Calculated properties

We ran r2SCAN on MnPd5Sb (space group P4/mmm) and found that its magnetic moment per atom is 0.65 μB per atom.
We ran r2SCAN on Mg3PN (space group Pm-3m) and found that its magnetic moment per atom is 0.00 μB per atom.
We ran r2SCAN on Ni8Si (space group I4/mmm) and found that its magnetic moment per atom is 0.43 μB per atom.
When C14H10CuN2O11Sr (space group P-1) is calculated with r2SCAN+rVV10, the magnetic moment per atom is 0.00 μB per atom.
When Ti3Be7Si2 (space group R3m) is calculated with r2SCAN, the magnetic moment per atom is 0.00 μB per atom.
We ran r2SCAN+U on Li2Ni2PdO6 (space group C2/m) and found that its magnetic moment per atom is 0.00 μB per atom.
When Ca3Fe2O5I2 (space group I4/mmm) is calculated with PBEsol, the magnetic moment per atom is 0.54 μB per atom.
When BaSrCu3AmO6 (space group P4mm) is calculated with r2SCAN, the magnetic moment per atom is 0.00 μB per atom.
When B2O3 (space group Pbca) is calculated with r2SCAN, the magnetic moment per atom is 0.00 μB per atom.
When Mo2Ni3Ge (space group P63/mmc) is calculated with r2SCAN, the magnetic moment per atom is 0.00 μB per atom.
When Co21Ga2B6 (space group Fm-3m) is calculated with r2SCAN, the magnetic moment per atom is 0.90 μB per atom.
When face-centered cubic Rh is calculated with r2SCAN, the magnetic moment per atom is 0.00 μB per atom.
When Li2Ir (space group P6/mmm) is calculated with r2SCAN+rVV10, the magnetic moment per atom is 0.00 μB per atom.
When MnSc2S4 (space group Imma) is calculated with r2SCAN, the magnetic moment per atom is 0.00 μB per atom.
When orthorhombic Ca2Si (space group Pnma) is calculated with r2SCAN+rVV10, the magnetic moment per atom is 0.00 μB per atom.
When CeThON2 (space group P3m1) is calculated with r2SCAN, the magnetic moment per atom is 0.00 μB per atom.
We ran r2SCAN+rVV10 on CoCO3 (space group R-3c) (remark: in its own antiferromagnetic order) and found that its magnetic moment per atom is 0.00 μB per atom.
We ran optB88-vdW on spinel LiTi2O4 (space group Fd-3m) and found that its magnetic moment per atom is 0.00 μB per atom.
We ran HSE06 on MnFe3PtCo (space group Pmm2) and found that its magnetic moment per atom is 2.50 μB per atom.
We ran AM05 on Ni2CoTaO6 (space group R3) and found that its magnetic moment per atom is 0.40 μB per atom.
We ran r2SCAN on NiAs-type FeN (space group P63/mmc) and found that its magnetic moment per atom is 0.00 μB per atom.
We ran r2SCAN on Zr2Ge (space group Pnma) and found that its magnetic moment per atom is 0.23 μB per atom.
We ran r2SCAN on Mg3CdS4 (space group P-43m) and found that its magnetic moment per atom is 0.00 μB per atom.
We ran LDA+U on CaCoS2O8 (space group C2/m) (120° spin spiral) and found that its magnetic moment per atom is 0.00 μB per atom.